## V2Pt3 (Cmcm)
DFT-PBEsol results
lowest zone-center optical phonon frequency (negative if imaginary): 88.04 cm^-1

## AgBa2In3Pt4 (P-4m2)
DFT-r2SCAN results
unscreened Drude plasma frequency ħω_p: 4.18 eV
smallest eigenvalue of the unscreened plasma frequency tensor: 2.89 eV
position of the lowest plasmon resonance: 10.33 eV
plasmonic quality factor −ε1/ε2 at 633 nm: 0.51
solar absorptance of an opaque sample: 39 %
visible light transmittance of a 10 nm film: 38 %

## B4HoRu (Pbam)
DFT-r2SCAN results
avg. Im ε_inter for λ from 800 to 2500 nm: 20

## MoO8V2 (Cmm2), under biaxial strain of +1% in the (001) plane
DFT-r2SCAN results
calculated minimum vertical band gap: 1.606 eV

## CdPbSe2 (P63mc), -1.5% [11-20] uniaxial strain
DFT-HSE06 results
calculated minimum vertical band gap: 1.735 eV

## N3NbP (Amm2)
DFT-r2SCAN results
visible light transmittance of a 10 nm film: 58 %
width of the hyperbolic region: 0.78 eV
avg. Im ε_inter for λ from 800 to 2500 nm: 0.01

## Fe2NTa4 (Fd-3m)
DFT-r2SCAN results
phonon free energy Fph(50 K): 42 meV/atom
phonon free energy Fph(100 K): 39 meV/atom
phonon free energy Fph(200 K): 24 meV/atom
phonon free energy Fph(298 K): -1 meV/atom
phonon free energy Fph(600 K): -118 meV/atom
phonon free energy Fph(1000 K): -332 meV/atom

## H4NaO8PS (P21), (001)-oriented surface, top layer O, then Na, from the bulk band edges
DFT-HSE06 results
CBM depth below vacuum: 0.9 eV